We ran DFT-HSE06 on La2PdZn2 in C2/m and found that its unit cell volume (Z = 2) is 232.6 Å³. We ran DFT-r2SCAN on Ni3Hf7S14 in P-3 and found that its volume of the conventional unit cell (Z = 1) is 456.7 Å³ and its volume per atom is 19.03 Å³. When Sr8Ca7PdO16 in Cmcm is calculated with DFT-r2SCAN, the unit-cell volume is 1981 Å³, the number of formula units Z is 4 and the volume per atom is 15.48 Å³. We ran revTPSS on ScGa2 in P6/mmm and found that its unit cell volume is 51.08 Å³, its number of formula units Z is 1 and its volume per atom is 17.03 Å³. We ran r2SCAN+U on Na2CuCdF6 in P21/c and found that its conventional cell volume (Z = 2) is 254.6 Å³. When Nb in Fm-3m is calculated with optB88-vdW, the unit cell volume (4 atoms) is 75.34 Å³. We ran PW91 on D03 TaW3 and found that its cell volume V (16 atoms) is 265.3 Å³. When CaMo2O5 in P21/m is calculated with DFT-r2SCAN, the cell volume V (16 atoms) is 207.0 Å³. When CaY2Au2CuIn3 in Amm2 is calculated with DFT-PBEsol, the cell volume V (18 atoms) is 388.2 Å³ and the volume per atom is 21.57 Å³. We ran DFT-r2SCAN on Mn2AlC in P63/mmc and found that its volume of the conventional unit cell is 90.32 Å³ and its number of formula units Z is 2. When MgOsP2 in R3m is calculated with DFT-PBE, the unit cell volume (hexagonal axes) is 251.4 Å³, the number of atoms in the cell is 12 and the volume per atom is 20.95 Å³. We ran HSE06+D3 on cubic silicon diphosphide and found that its volume of the unit cell (12 atoms) is 177.4 Å³. When Ge2RuNbO6 in R3 is calculated with vdW-DF2, the cell volume (hexagonal axes) is 474.4 Å³, the number of atoms in the cell is 30 and the volume per atom is 15.81 Å³. When defect chalcopyrite CdAl2Te4 is calculated with DFT (LDA), the cell volume (Z = 2) is 431.8 Å³. When NiAs-type MgO in P63/mmc is calculated with PET-OMat-S (machine-learned potential), the unit cell volume (Z = 2) is 39.73 Å³. When Ga9Al7O24 in P1 is calculated with DFT-r2SCAN, the cell volume is 387.2 Å³ and the number of formula units Z is 1. We ran r2SCAN+rVV10 on LuAlSe3 in Pnma and found that its unit cell volume is 548.2 Å³ and its number of atoms in the cell is 20. When Nb10Pb7 in P-31m is calculated with SCAN+rVV10, the volume of the unit cell is 351.0 Å³, the number of atoms in the cell is 17 and the volume per atom is 20.65 Å³. When 2H-vanadium(IV) selenide in P63/mmc is calculated with rev-vdW-DF2, the cell volume V is 120.4 Å³, the number of formula units Z is 2 and the volume per atom is 20.06 Å³. When Cs3SbO4 in Imm2 is calculated with LAK, the conventional cell volume is 423.6 Å³ and the number of atoms in the cell is 16. We ran DFT-r2SCAN on KBa3POTe in I4mm and found that its unit cell volume is 484.8 Å³, its number of atoms in the cell is 14 and its volume per atom is 34.63 Å³. When CsTlNiF6 in Imma is calculated with r2SCAN+U, the volume of the unit cell is 634.7 Å³, the number of atoms in the cell is 36 and the volume per atom is 17.63 Å³. We ran r2SCAN+rVV10 on Cs2MgI2Br2 in Pnma and found that its unit-cell volume (28 atoms) is 1204 Å³. When HfNb3 in Fm-3m is calculated with TPSS, the unit cell volume (Z = 4) is 299.0 Å³. When WRe2Fe8Be4Si in P4/mmm is calculated with DFT-r2SCAN, the unit cell volume (Z = 1) is 180.6 Å³. When BSiSbN4 in R3 is calculated with MACE-MPA-0 (machine-learned potential), the unit cell volume (hexagonal axes) is 311.8 Å³, the number of formula units Z is 3 and the volume per atom is 14.85 Å³. We ran DFT-r2SCAN on Hf2ZnN in Cmcm and found that its unit cell volume is 239.4 Å³ and its number of atoms in the cell is 16. We ran HSE06+D3(BJ) on Ag2TeBr6 in R-3 and found that its volume of the unit cell (hexagonal axes) is 758.3 Å³, its number of formula units Z is 3 and its volume per atom is 28.09 Å³. When CaMgMo2O8 in P422 is calculated with WC, the cell volume V is 139.4 Å³, the number of formula units Z is 1 and the volume per atom is 11.62 Å³. When Si4C3Ge in Pmm2 is calculated with DFT-HSE06, the cell volume V (Z = 1) is 98.50 Å³ and the volume per atom is 12.31 Å³. We ran r2SCAN+rVV10 on B2 CoGa and found that its cell volume (Z = 1) is 23.06 Å³ and its volume per atom is 11.53 Å³. We ran r2SCAN+rVV10 on ThSnTe in I4/mmm and found that its unit cell volume (12 atoms) is 353.4 Å³ and its volume per atom is 29.45 Å³.